DFT results

compound & method & result \\
\hline
Ba$_2$TiO$_4$(001) (P2$_1$/c) covered by TiC(100) (Fm-3m) & r2SCAN+rVV10 & shortest distance across 2.06 Å; interface dipole 1.89 eV \\
AuSn(0001) (P6$_3$/mmc) covered by TiAl$_3$(112) (I4/mmm) & r2SCAN+rVV10 & shortest distance across 2.42 Å \\
KAlF$_4$(001) (P4/mbm) covered by Pt(100) (Fm-3m) & r2SCAN+rVV10 & shortest distance across 3.24 Å; interface dipole 0.709 eV \\
BaTiO$_3$(11-20) (R3m) covered by MoP(10-10) (P-6m2) & r2SCAN+rVV10 & shortest distance across 1.62 Å; interface dipole 1.84 eV \\